Computed values

formula & space group & system & functional & volume that one added O atom takes up [Å³] & change of the cell's net moment with one O atom added [μB] \\
\hline
Pt2Te & P6_3/mmc & interstitial oxygen atom & r2SCAN & 11.2 & 0.00 \\